- Cl8K2RhTl (P2/m): r²SCAN+rVV10 hole effective mass along the c axis 1.8 m_e, hole mass along the a-axis 26 m_e
- F5K4Tl (Immm): DFT (r2SCAN) effective mass of holes in the b direction 0.46 m_e, hole mass along the a-axis 1.8 m_e